DFT results

According to r²SCAN+U+rVV10, rhombohedral RbPbCo$_{2}$Br$_{8}$ (R$\bar{3}$) has an energy above hull (E$_{hull}$) of 97 meV per atom, a total DOS at the Fermi energy of 0.61 per eV per atom, a bare Sommerfeld coefficient of 17.3 mJ/(mol K²), a theoretical density of 4.60 g/cm^3 and a SOC-corrected formation energy of -0.838 eV per atom. At the r²SCAN level, tetragonal PtZn$_{4}$ (I4/m) shows an energy above hull (E$_{hull}$) of 25 meV per atom, a cohesive energy per atom of 2.66 eV per atom, a total DOS at the Fermi energy of 0.21 per eV per atom, a bare Sommerfeld coefficient of 2.45 mJ/(mol K²), a theoretical density of 10.86 g/cm^3 and a SOC-corrected formation energy of -0.333 eV per atom. At the r²SCAN+U level, Ra4YbMn3O12 (R-3m) shows an energy above hull (E$_{hull}$) of 0.0 meV per atom, a total DOS at the Fermi energy of 0.20 per eV per atom, a bare Sommerfeld coefficient of 9.2 mJ/(mol K²), a theoretical density of 8.36 g/cm^3 and a SOC-corrected formation energy of -2.616 eV per atom. At the r²SCAN level, monoclinic AlGe (Cm) shows an energy above hull (E$_{hull}$) of 92 meV per atom, a cohesive energy per atom of 3.64 eV per atom, a total DOS at the Fermi energy of 0.19 per eV per atom, a bare Sommerfeld coefficient of 0.88 mJ/(mol K²) and a theoretical density of 3.97 g/cm^3. At the r²SCAN level, orthorhombic Cr$_{2}$Pd$_{6}$Au (Fmmm) shows an energy above hull (E$_{hull}$) of 19 meV per atom, a cohesive energy per atom of 4.03 eV per atom, a total DOS at the Fermi energy of 0.92 per eV per atom, a bare Sommerfeld coefficient of 19.53 mJ/(mol K²), a theoretical density of 11.54 g/cm^3 and a SOC-corrected formation energy of -0.145 eV per atom. According to r²SCAN, Cs4Au3Tl (Pmm2) has an energy above hull (E$_{hull}$) of 47 meV per atom, a cohesive energy per atom of 2.16 eV per atom, a total DOS at the Fermi energy of 0.38 per eV per atom, a bare Sommerfeld coefficient of 7.20 mJ/(mol K²), a theoretical density of 6.35 g/cm^3 and a SOC-corrected formation energy of -0.267 eV per atom. According to r²SCAN, orthorhombic Cu$_{4}$Au$_{3}$Zn (Immm) has an energy above hull (E$_{hull}$) of 3 meV per atom, a cohesive energy per atom of 3.51 eV per atom, a total DOS at the Fermi energy of 0.28 per eV per atom, a bare Sommerfeld coefficient of 5.28 mJ/(mol K²), a theoretical density of 13.44 g/cm^3 and a SOC-corrected formation energy of -0.106 eV per atom. At the r²SCAN level, tetragonal CaZr$_{4}$Rh$_{5}$ (P4/mmm) shows an energy above hull (E$_{hull}$) of 29 meV per atom, a cohesive energy per atom of 5.99 eV per atom, a total DOS at the Fermi energy of 0.66 per eV per atom, a bare Sommerfeld coefficient of 15.6 mJ/(mol K²) and a theoretical density of 8.31 g/cm^3. According to r²SCAN, trigonal V$_{3}$Mn$_{8}$Ga (P3m1) has an energy above hull (E$_{hull}$) of 261 meV per atom, a cohesive energy per atom of 3.48 eV per atom, a total DOS at the Fermi energy of 0.72 per eV per atom, a bare Sommerfeld coefficient of 20.3 mJ/(mol K²) and a theoretical density of 6.91 g/cm^3. At the r²SCAN level, tetragonal Ti$_{8}$NiCu$_{3}$ (P4/mmm) shows an energy above hull (E$_{hull}$) of 1 meV per atom, a cohesive energy per atom of 4.64 eV per atom, a total DOS at the Fermi energy of 0.54 per eV per atom, a bare Sommerfeld coefficient of 15.2 mJ/(mol K²) and a theoretical density of 5.82 g/cm^3. At the r²SCAN level, tetragonal Sr$_{2}$Pd$_{4}$ZnSi$_{3}$ (P$\bar{4}$m2) shows an energy above hull (E$_{hull}$) of 17 meV per atom, a cohesive energy per atom of 4.27 eV per atom, a total DOS at the Fermi energy of 0.49 per eV per atom, a bare Sommerfeld coefficient of 11.6 mJ/(mol K²) and a theoretical density of 6.65 g/cm^3. At the r²SCAN level, monoclinic Ca$_{3}$AgIn$_{3}$ (C2/m) shows an energy above hull (E$_{hull}$) of 43 meV per atom, a cohesive energy per atom of 2.82 eV per atom, a total DOS at the Fermi energy of 0.47 per eV per atom, a bare Sommerfeld coefficient of 7.77 mJ/(mol K²) and a theoretical density of 4.83 g/cm^3. According to r²SCAN, rhombohedral Sr$_{12}$RhPd$_{6}$ (R$\bar{3}$) has an energy above hull (E$_{hull}$) of 84 meV per atom, a cohesive energy per atom of 3.09 eV per atom, a total DOS at the Fermi energy of 0.53 per eV per atom, a bare Sommerfeld coefficient of 23.8 mJ/(mol K²) and a theoretical density of 4.43 g/cm^3. According to r²SCAN, Ca4In3Ga (P4/mmm) has an energy above hull (E$_{hull}$) of 23 meV per atom, a cohesive energy per atom of 2.85 eV per atom, a total DOS at the Fermi energy of 0.41 per eV per atom, a bare Sommerfeld coefficient of 7.76 mJ/(mol K²) and a theoretical density of 4.37 g/cm^3. According to r²SCAN+rVV10, TaNbCS2 (P3m1) has an energy above hull (E$_{hull}$) of 31 meV per atom, a cohesive energy per atom of 6.86 eV per atom, a total DOS at the Fermi energy of 0.28 per eV per atom, a bare Sommerfeld coefficient of 3.25 mJ/(mol K²), a theoretical density of 7.24 g/cm^3 and a SOC-corrected formation energy of -1.065 eV per atom. At the r²SCAN+U+rVV10 level, triclinic KCuPuCl$_{6}$ (P$\bar{1}$) shows an energy above hull (E$_{hull}$) of 58 meV per atom, a total DOS at the Fermi energy of 0.55 per eV per atom, a bare Sommerfeld coefficient of 11.61 mJ/(mol K²), a theoretical density of 3.64 g/cm^3 and a SOC-corrected formation energy of -1.801 eV per atom.